With revPBE, we obtain for CaRuO3 (Imma) (remark: another spin order may be lower) a total moment μ_tot of 1.88 μB per formula unit.
Calculations on BaScTi2O6 (P4/mmm) with r2SCAN yield a total moment μ_tot of 0.50 μB per formula unit.
Calculations on Hg2MoO4 (P2/c) with HSE06 yield a total moment μ_tot of 0.00 μB per formula unit.
With r2SCAN, we obtain for Ti8CN4 (P-4m2) a total moment μ_tot of 0.00 μB per formula unit.
Calculations on ZnFeO2 (Fdd2) with r2SCAN+U yield a total moment μ_tot of 0.00 μB per formula unit.
Calculations on Zn2BeMnTe4 (I-42m) with r2SCAN+rVV10 yield a total moment μ_tot of 0.00 μB per formula unit.
Calculations on LaNiOs (Imma) with r2SCAN (remark: the magnetic order is undecided) yield a total moment μ_tot of 0.10 μB per formula unit.
With r2SCAN+U, we obtain for LaCrO4 (I4_1/a) a total moment μ_tot of 1.00 μB per formula unit.
Calculations on Y3MnAl3Ge2 (P-62m) with TM (remark: other calculations of this phase find no net moment) yield a total moment μ_tot of 1.78 μB per formula unit.
With PBEsol, we obtain for Cu3Co5 (Pmm2) (remark: another spin order may be lower) a total moment μ_tot of 7.94 μB per formula unit.
With LDA, we obtain for Co2NiCu2 (R3m) (remark: another spin order may be lower) a total moment μ_tot of 3.57 μB per formula unit.
With revTPSS, we obtain for TiVO4 (Pmn2_1) a total moment μ_tot of 1.00 μB per formula unit.
With HSEsol, we obtain for wurtz-stannite Cu2ZnSiS4 a total moment μ_tot of 0.00 μB per formula unit.
With r2SCAN, we obtain for K2Zn2BeO4 (Cc) a total moment μ_tot of 0.00 μB per formula unit.
With mBEEF, we obtain for W2VSe4Te2 (P3m1) a total moment μ_tot of 1.00 μB per formula unit.
With PBE, we obtain for LuFe2SiC (Cmcm) a total moment μ_tot of 0.01 μB per formula unit.
With r2SCAN, we obtain for LaY2IrCl3 (P21/m) a total moment μ_tot of 0.00 μB per formula unit.
Calculations on ThI2F2 (I-42d) with r2SCAN+rVV10 yield a total moment μ_tot of 0.00 μB per formula unit.
With r2SCAN, we obtain for TiCoPt (Pmmn) a total moment μ_tot of 0.00 μB per formula unit.
Calculations on Mg4ZnO5 (Cmc2_1) with HSE06 yield a total moment μ_tot of 0.00 μB per formula unit.
Calculations on WSeBr (F-43m) with r2SCAN+rVV10 yield a total moment μ_tot of 0.00 μB per formula unit.
With r2SCAN+U, we obtain for Fe2(PO4)Cl (I41/a) a total moment μ_tot of 0.00 μB per formula unit.
Calculations on MnTe2 (Cmce) with rev-vdW-DF2 (remark: another spin order may be lower) yield a total moment μ_tot of 2.74 μB per formula unit.
Calculations on Cu3Hg2S2Cl3 (Imm2) with r2SCAN+rVV10 yield a total moment μ_tot of 0.00 μB per formula unit.